Task: estimate the r²SCAN, of the electrons alone, at long wavelengths result for KHgScTe<sub>3</sub> [Cmcm].
Answer: real part of the refractive index 2.865 and n<sub>max</sub> − n<sub>min</sub> 0.831

Task: estimate the HSE06, of the electrons alone, at long wavelengths result for Hf<sub>5</sub>O<sub>7</sub>F<sub>6</sub> [Pmma].
Answer: real part of the refractive index 1.772 and n<sub>max</sub> − n<sub>min</sub> 0.241

Task: estimate the r²SCAN, of the electrons alone, at long wavelengths result for Y2Ti3MoO12 [P-1].
Answer: real part of the refractive index 2.261 and n<sub>max</sub> − n<sub>min</sub> 0.113

Task: estimate the r²SCAN, of the electrons alone, at long wavelengths result for antiperovskite Mg3AsN [Pm-3m].
Answer: real part of the refractive index 2.937 and n<sub>max</sub> − n<sub>min</sub> 0.000

Task: estimate the r²SCAN, of the electrons alone, at long wavelengths result for Pb<sub>3</sub>TiO<sub>6</sub> [Pm].
Answer: real part of the refractive index 2.403 and n<sub>max</sub> − n<sub>min</sub> 0.076

Q: What does r²SCAN, of the electrons alone, at long wavelengths give for SrAlTcO<sub>6</sub> [P312]?
A: The real part of the refractive index is 2.113 and the n<sub>max</sub> − n<sub>min</sub> is 0.260.

Q: What does r²SCAN, of the electrons alone give for ZrIrBi [F-43m]?
A: The real part of the refractive index is 4.281 and the n<sub>max</sub> − n<sub>min</sub> is 0.000.

Task: estimate the r²SCAN, of the electrons alone, at long wavelengths result for Mo<sub>3</sub>Te<sub>2</sub>O<sub>15</sub> [Cc].
Answer: real part of the refractive index 2.326 and n<sub>max</sub> − n<sub>min</sub> 0.239

Task: estimate the r²SCAN, of the electrons alone, at long wavelengths result for double perovskite Sr<sub>2</sub>ScNbO<sub>6</sub> [P2<sub>1</sub>/c].
Answer: real part of the refractive index 2.124 and n<sub>max</sub> − n<sub>min</sub> 0.008

Task: estimate the r²SCAN, of the electrons alone, at long wavelengths result for Na<sub>2</sub>Li<sub>4</sub>Br<sub>3</sub>Cl<sub>3</sub> [P1].
Answer: real part of the refractive index 1.559 and n<sub>max</sub> − n<sub>min</sub> 0.019

Q: What does PBEsol, of the electrons alone give for NaLiCu2O4 [P-1]?
A: The real part of the refractive index is 2.567 and the n<sub>max</sub> − n<sub>min</sub> is 1.354.

Task: estimate the r²SCAN, of the electrons alone, at long wavelengths result for sodium manganate(VII) [I4<sub>1</sub>/a].
Answer: real part of the refractive index 1.816 and n<sub>max</sub> − n<sub>min</sub> 0.069

Task: estimate the r²SCAN, of the electrons alone, at long wavelengths result for hafnium titanate [I-4m2].
Answer: real part of the refractive index 2.223 and n<sub>max</sub> − n<sub>min</sub> 0.122
In experiments on HfTiO4 (orthorhombic, Pbcn), the refractive index is 2.2 (film, at 550 nm, annealed, XPS Hf:Ti 0.38:0.62).

Task: estimate the PBEsol, of the electrons alone, at long wavelengths result for CsKLiGaF6 [F-43m].
Answer: real part of the refractive index 1.533 and n<sub>max</sub> − n<sub>min</sub> 0.000

Q: What does r²SCAN, of the electrons alone, at long wavelengths give for Rb<sub>3</sub>Lu<sub>2</sub>(AsO<sub>4</sub>)<sub>3</sub> [C2/c]?
A: The real part of the refractive index is 1.736 and the n<sub>max</sub> − n<sub>min</sub> is 0.009.

Task: estimate the r²SCAN, of the electrons alone, at long wavelengths result for Cs<sub>2</sub>TlAlF<sub>6</sub> [Fm-3m].
Answer: real part of the refractive index 1.575 and n<sub>max</sub> − n<sub>min</sub> 0.000